Formula  Space group  Functional  Result
YScWO6  P-31c  r2SCAN  density-of-states mass of conduction electrons 7.6 m0; effective conduction band density of states (300 K) 5.2e+20 cm⁻³; energy separation to the next conduction band 0.02 eV; hole effective mass m_h* 4.6 m0; valence-band density-of-states effective mass 14 m0; N_v at room temperature 1.3e+21 cm⁻³
alpha-K2Hg3Ge2S8  -  r2SCAN+rVV10  density-of-states mass of conduction electrons 0.42 m0; effective conduction band density of states (300 K) 6.8e+18 cm⁻³; energy separation to the next conduction band 0.45 eV; hole effective mass m_h* 0.86 m0; valence-band density-of-states effective mass 0.81 m0; N_v at room temperature 1.8e+19 cm⁻³
C8H8HoNO9  P-1  r2SCAN+rVV10  density-of-states mass of conduction electrons 8.6 m0; effective conduction band density of states (300 K) 6.4e+20 cm⁻³; energy separation to the next conduction band 0.09 eV; hole effective mass m_h* 38 m0; valence-band density-of-states effective mass 13 m0; N_v at room temperature 1.2e+21 cm⁻³
C12H17IO3  P21  r2SCAN+rVV10  density-of-states mass of conduction electrons 4.0 m0; effective conduction band density of states (300 K) 2e+20 cm⁻³; energy separation to the next conduction band 0.15 eV; hole effective mass m_h* 3.1 m0; valence-band density-of-states effective mass 2.8 m0; N_v at room temperature 1.2e+20 cm⁻³
Cs6HgCl8  R-3  r2SCAN+rVV10  density-of-states mass of conduction electrons 2.5 m0; effective conduction band density of states (300 K) 1e+20 cm⁻³; energy separation to the next conduction band 2.06 eV; valence-band density-of-states effective mass 27 m0; N_v at room temperature 3.6e+21 cm⁻³; VB1–VB2 splitting 0.00 eV
Ba1 Bi1 Li1  P63/mmc  r2SCAN+rVV10  density-of-states mass of conduction electrons 1.1 m0; effective conduction band density of states (300 K) 2.9e+19 cm⁻³; energy separation to the next conduction band 0.38 eV; hole effective mass m_h* 0.35 m0; valence-band density-of-states effective mass 0.45 m0; N_v at room temperature 7.6e+18 cm⁻³
Au2 Ba1 Se4 Sn1  C2221  r2SCAN+rVV10  density-of-states mass of conduction electrons 0.55 m0; effective conduction band density of states (300 K) 1e+19 cm⁻³; energy separation to the next conduction band 0.42 eV; hole effective mass m_h* 0.46 m0; valence-band density-of-states effective mass 0.48 m0; N_v at room temperature 8.4e+18 cm⁻³
Cl6 K1 Li1 Pt1  P312  r2SCAN+rVV10  density-of-states mass of conduction electrons 8.9 m0; effective conduction band density of states (300 K) 6.6e+20 cm⁻³; energy separation to the next conduction band 0.05 eV; hole effective mass m_h* 5.5 m0; valence-band density-of-states effective mass 10 m0; N_v at room temperature 8.3e+20 cm⁻³
Bi7 F11 O5  C2  r2SCAN  density-of-states mass of conduction electrons 1.3 m0; effective conduction band density of states (300 K) 3.5e+19 cm⁻³; energy separation to the next conduction band 0.26 eV; hole effective mass m_h* 8.3 m0; valence-band density-of-states effective mass 16 m0; N_v at room temperature 1.5e+21 cm⁻³
O12 Sb4 V1  P1  r2SCAN+U  density-of-states mass of conduction electrons 2.3 m0; effective conduction band density of states (300 K) 8.8e+19 cm⁻³; spacing of the two lowest conduction bands in the spin channel of the CBM 0.15 eV; separation between E_c↑ and E_c↓ 0.07 eV; hole effective mass m_h* 12 m0; valence-band density-of-states effective mass 7.7 m0
C9H10ClF2NPd  P-1  r2SCAN+rVV10  density-of-states mass of conduction electrons 11 m0; effective conduction band density of states (300 K) 9.4e+20 cm⁻³; energy separation to the next conduction band 0.00 eV; hole effective mass m_h* 20 m0; valence-band density-of-states effective mass 15 m0; N_v at room temperature 1.4e+21 cm⁻³
Li4 O6 Pb1 Sn1  C2  r2SCAN  density-of-states mass of conduction electrons 0.49 m0; effective conduction band density of states (300 K) 8.6e+18 cm⁻³; energy separation to the next conduction band 3.43 eV; hole effective mass m_h* 2.9 m0; valence-band density-of-states effective mass 6.6 m0; N_v at room temperature 4.2e+20 cm⁻³
C10H14N8O2  P-1  r2SCAN+rVV10  density-of-states mass of conduction electrons 1.7 m0; effective conduction band density of states (300 K) 5.4e+19 cm⁻³; energy separation to the next conduction band 0.78 eV; hole effective mass m_h* 2.9 m0; valence-band density-of-states effective mass 4.0 m0; N_v at room temperature 2e+20 cm⁻³
Cs2NaErBr6  Fm-3m  r2SCAN+rVV10  density-of-states mass of conduction electrons 3.5 m0; effective conduction band density of states (300 K) 1.7e+20 cm⁻³; energy separation to the next conduction band 0.00 eV; hole effective mass m_h* 1.8 m0; valence-band density-of-states effective mass 6.9 m0; N_v at room temperature 4.5e+20 cm⁻³
Ba3 I3 N1  C2/m  r2SCAN+rVV10  density-of-states mass of conduction electrons 0.38 m0; effective conduction band density of states (300 K) 5.8e+18 cm⁻³; energy separation to the next conduction band 0.52 eV; hole effective mass m_h* 5.8 m0; valence-band density-of-states effective mass 5.8 m0; N_v at room temperature 3.5e+20 cm⁻³
K1 Rb1 Se3 Si1  C2/m  r2SCAN+rVV10  density-of-states mass of conduction electrons 0.94 m0; effective conduction band density of states (300 K) 2.3e+19 cm⁻³; energy separation to the next conduction band 1.04 eV; hole effective mass m_h* 2.3 m0; valence-band density-of-states effective mass 2.3 m0; N_v at room temperature 8.6e+19 cm⁻³
Ca1 K2 S4 Sn1  I-42m  r2SCAN+rVV10  density-of-states mass of conduction electrons 0.49 m0; effective conduction band density of states (300 K) 8.7e+18 cm⁻³; energy separation to the next conduction band 1.56 eV; hole effective mass m_h* 1.7 m0; valence-band density-of-states effective mass 2.9 m0; N_v at room temperature 1.2e+20 cm⁻³
yttrium chromate(VI) (Y2Cr3O12)  P-1  r2SCAN  density-of-states mass of conduction electrons 3.8 m0; effective conduction band density of states (300 K) 1.9e+20 cm⁻³; energy separation to the next conduction band 0.05 eV; hole effective mass m_h* 7.7 m0; valence-band density-of-states effective mass 9.5 m0; N_v at room temperature 7.4e+20 cm⁻³
C7H8N2O2  Cc  r2SCAN+rVV10  density-of-states mass of conduction electrons 11 m0; effective conduction band density of states (300 K) 8.5e+20 cm⁻³; energy separation to the next conduction band 0.00 eV; hole effective mass m_h* 2.9 m0; valence-band density-of-states effective mass 9.4 m0; N_v at room temperature 7.2e+20 cm⁻³
Br5 Li2 Sc1  Cm  r2SCAN+rVV10  density-of-states mass of conduction electrons 7.5 m0; effective conduction band density of states (300 K) 5.1e+20 cm⁻³; energy separation to the next conduction band 0.05 eV; hole effective mass m_h* 4.2 m0; valence-band density-of-states effective mass 5.8 m0; N_v at room temperature 3.5e+20 cm⁻³
Ca1 Mo2 O4  Cmcm  r2SCAN+U  density-of-states mass of conduction electrons 4.9 m0; effective conduction band density of states (300 K) 2.7e+20 cm⁻³; spacing of the two lowest conduction bands in the spin channel of the CBM 0.00 eV; hole effective mass m_h* 4.9 m0; valence-band density-of-states effective mass 5.2 m0; N_v at room temperature 2.9e+20 cm⁻³
Ga4 Sn1 Te7  Pmn21  r2SCAN+rVV10  density-of-states mass of conduction electrons 0.86 m0; effective conduction band density of states (300 K) 2e+19 cm⁻³; energy separation to the next conduction band 0.17 eV; hole effective mass m_h* 1.3 m0; valence-band density-of-states effective mass 2.5 m0; N_v at room temperature 9.8e+19 cm⁻³
rhenium tetraphosphide (ReP4)  Pbca  r2SCAN  density-of-states mass of conduction electrons 3.3 m0; effective conduction band density of states (300 K) 1.5e+20 cm⁻³; energy separation to the next conduction band 0.00 eV; hole effective mass m_h* 0.73 m0; valence-band density-of-states effective mass 1.6 m0; N_v at room temperature 4.9e+19 cm⁻³
Cs2NaGaP2  Ibam  r2SCAN+rVV10  density-of-states mass of conduction electrons 0.77 m0; effective conduction band density of states (300 K) 1.7e+19 cm⁻³; energy separation to the next conduction band 0.36 eV; hole effective mass m_h* 1.5 m0; valence-band density-of-states effective mass 5.1 m0; N_v at room temperature 2.9e+20 cm⁻³